With r2SCAN+U, we obtain for CoSnF6 (R-3) (at 600 K) a lattice thermal conductivity along the a axis within a single 100 nm grain of 2.2 W/(m·K), a lattice thermal conductivity along the b axis within a single 100 nm grain of 2.2 W/(m·K) and a phonon thermal conductivity in the c direction inside one 100 nm grain of 2.8 W/(m·K).

With r2SCAN, we obtain for MgO8P2Sn (C2/m, No. 12) (for T = 300 K) a lattice thermal conductivity along the a axis within a single 100 nm grain of 5.0 W/(m·K), a lattice thermal conductivity along the b axis within a single 100 nm grain of 7.8 W/(m·K) and a phonon thermal conductivity in the c direction inside one 100 nm grain of 3.5 W/(m·K).

Calculations on Ca2O8Pd3 (R-3m, No. 166) (for T = 300 K) with r2SCAN yield a lattice thermal conductivity along the a axis within a single 100 nm grain of 16 W/(m·K), a lattice thermal conductivity along the b axis within a single 100 nm grain of 16 W/(m·K) and a phonon thermal conductivity in the c direction inside one 100 nm grain of 8.0 W/(m·K).

With r2SCAN, we obtain for wurtzite BAs (P63mc) (at 600 K) a lattice thermal conductivity along the a axis within a single 100 nm grain of 86 W/(m·K), a lattice thermal conductivity along the b axis within a single 100 nm grain of 86 W/(m·K) and a phonon thermal conductivity in the c direction inside one 100 nm grain of 77 W/(m·K).

Calculations on GeMnSr (P4/nmm, No. 129) (for T = 300 K) with r2SCAN+rVV10 yield a lattice thermal conductivity along the a axis within a single 100 nm grain of 5.5 W/(m·K), a lattice thermal conductivity along the b axis within a single 100 nm grain of 5.5 W/(m·K) and a phonon thermal conductivity in the c direction inside one 100 nm grain of 2.9 W/(m·K).

With r2SCAN, we obtain for CsH2AsO4 (Fdd2) (at 300 K) a lattice thermal conductivity along the a axis within a single 100 nm grain of 1.7 W/(m·K), a lattice thermal conductivity along the b axis within a single 100 nm grain of 1.6 W/(m·K) and a phonon thermal conductivity in the c direction inside one 100 nm grain of 0.71 W/(m·K).

With r2SCAN+rVV10, we obtain for CdCsSe3Y (Cmcm, No. 63) (for T = 300 K) a lattice thermal conductivity along the a axis within a single 100 nm grain of 1.7 W/(m·K), a lattice thermal conductivity along the b axis within a single 100 nm grain of 0.56 W/(m·K) and a phonon thermal conductivity in the c direction inside one 100 nm grain of 1.2 W/(m·K).

Calculations on Ca2CuF2O2 (I4/mmm, No. 139) (for T = 300 K) with r2SCAN yield a lattice thermal conductivity along the a axis within a single 100 nm grain of 6.9 W/(m·K), a lattice thermal conductivity along the b axis within a single 100 nm grain of 6.9 W/(m·K) and a phonon thermal conductivity in the c direction inside one 100 nm grain of 4.2 W/(m·K).

With r2SCAN, we obtain for GdO2Rb (R-3m, No. 166) (for T = 600 K) a lattice thermal conductivity along the a axis within a single 100 nm grain of 3.3 W/(m·K), a lattice thermal conductivity along the b axis within a single 100 nm grain of 3.3 W/(m·K) and a phonon thermal conductivity in the c direction inside one 100 nm grain of 1.5 W/(m·K).

With r2SCAN, we obtain for CuPPtS2 (Cmc21, No. 36) (for T = 300 K) a lattice thermal conductivity along the a axis within a single 100 nm grain of 10 W/(m·K), a lattice thermal conductivity along the b axis within a single 100 nm grain of 2.5 W/(m·K) and a phonon thermal conductivity in the c direction inside one 100 nm grain of 7.2 W/(m·K).

Calculations on Ba2CaSrTe4 (P2/m, No. 10) (for T = 300 K) with r2SCAN+rVV10 yield a lattice thermal conductivity along the a axis within a single 100 nm grain of 2.8 W/(m·K), a lattice thermal conductivity along the b axis within a single 100 nm grain of 3.1 W/(m·K) and a phonon thermal conductivity in the c direction inside one 100 nm grain of 3.0 W/(m·K).

Calculations on Ba3O6RhSr (R-3c, No. 167) (for T = 300 K) with r2SCAN yield a lattice thermal conductivity along the a axis within a single 100 nm grain of 2.3 W/(m·K), a lattice thermal conductivity along the b axis within a single 100 nm grain of 2.3 W/(m·K) and a phonon thermal conductivity in the c direction inside one 100 nm grain of 3.6 W/(m·K).